Calculated properties

According to DFT-r2SCAN, the (114) face of Ti$_2$NbAl$_5$ (I4/mmm, #139) has a workfunction of 4.45 eV.
At the DFT-r2SCAN level, discandium trisulfide (Sc$_2$S$_3$) (Immm, #71) shows a ρ$_{calc}$ of 2.87 g/cm^3 and a cohesive energy (E$_{coh}$) of 5.57 eV per atom. In the lab, Sc2S3 (Fddd) shows a cohesive energy of 5.71 eV per atom (heats of formation). In the lab, Sc2S3 (orthorhombic, Fddd) shows a density of 2.91 g/cm³ (298 K).
At the DFT-r2SCAN level, Hf$_3$Zr$_3$Sn$_2$ (Pmmm, #47) shows a volume-normalised absorption cross-section of a small spherical particle in water over 400–700 nm of 16 μm²/μm³ and a volume-normalised absorption cross-section of a small spherical particle in water over 700–1350 nm of 4.4 μm²/μm³.
According to DFT-HSE06, V$_\text{In}$–Zn$_\text{In}$ in c-diindium trioxide (remark: the host may rearrange around Zn_In–v_In(+2); the host may rearrange around Zn_In(+1); the host may rearrange around v_In(+1)) has an association energy for (Zn$_\text{In}$-V$_\text{In}$)$^{2+}$ from Zn$_\text{In}^{+}$ + V$_\text{In}^{+}$ (positive means attraction) of 1.12 eV.
At the DFT (LDA) level, VIrAl2 (Fm-3m) shows a Debye temperature from elastic constants of 455.7 K.
At the r2SCAN+rVV10 level, the (1$\bar{1}$0) face of C$_{12}$H$_{10}$Eu$_2$O$_{16}$ (P$\bar{1}$, #2) (outermost layer H, subsurface half a plane of O and H) shows a change in distance of the outermost H atoms from the slab midplane on relaxation of -0.40 Å.
At the r2SCAN+U level, K$_2$Ni(H$_2$P$_2$O$_7$)$_2$·2H$_2$O (P$\bar{1}$, #2) shows a number of 3p electrons per phosphorus atom in filled states of 1.1, a band center ε_3p − E$_{VBM}$ of occupied P states of -5.50 eV, a number of 2p electrons per oxygen atom in filled states of 5.0 and a band center ε_2p − E$_{VBM}$ of occupied O states of -3.19 eV.
At the DFT-r2SCAN level, Nb2Fe2BiSb (Pm) shows a [101]-direction electron mass of 0.36 m₀ and a conduction-band effective mass normal to that direction of 0.43 m₀.
According to DFT-r2SCAN, the (110) face of Rb$_{31}$BaAcTi$_7$O$_{32}$ (P1, #1) has a surface energy per unit area of 0.33 J/m2.
According to DFT-r2SCAN, Y$_2$TeS$_2$ (Immm, #71) has a r2SCAN-calculated gap in the absence of spin-orbit effects of 2.18 eV.
According to DFT-r2SCAN, HfPdPtIn (F$\bar{4}$3m, #216) has a Fermi-level DOS projected onto Hf 5d orbitals (per eV per Hf atom) of 0.79, a Fermi-level DOS projected onto Pd 4d orbitals (per eV per Pd atom) of 0.31, a Fermi-level DOS projected onto Pt 5d orbitals (per eV per Pt atom) of 0.30, a Fermi-level DOS projected onto In 5s orbitals (per eV per In atom) of 0.032 and a Fermi-level DOS projected onto In 5p orbitals (per eV per In atom) of 0.37.
According to DFT-HSE06, RbKBe$_2$Cl$_6$ (C2/c, #15) has a calculated energy band gap of 6.80 eV.
At the DFT-HSE06 level, CsKS (Pnma, #62) shows a calculated minimum direct energy gap of 3.59 eV and a calculated electronic band gap E$_g$ with SOC included of 3.58 eV.
At the r2SCAN+rVV10 with HSE06 band edges level, the point defect I$_\text{Te}$ in scandium sesquitelluride (Sc$_2$Te$_3$) (Fddd, #70) (32h site at (0.12, 0.37, 0.54), under the most favorable growth conditions for the defect) shows an E$_{form}$ (E$_F$ at midgap) of 0.09 eV.
According to r2SCAN shifted to the HSE06 gap, barium metagermanate (BaGeO$_3$) (P$\bar{1}$, #2) has a refractive index for 589 nm light polarised at an angle of 50° to the a-axis of 1.71, a n (λ = 589 nm, E at 38° to b) of 1.72 and a principal refractive index at 589 nm (axis inclined 35° to c) of 1.74.
At the r2SCAN with HSE06 band edges level, the point defect V$_\text{S}$ in LaCuTeS (P2$_1$/c, #14) (remark: further charges may be stable) shows an unpaired electron count at charge +2 of 0.00, an unpaired electron count at charge +1 of 1 and an unpaired electron count at charge 0 of 0.00.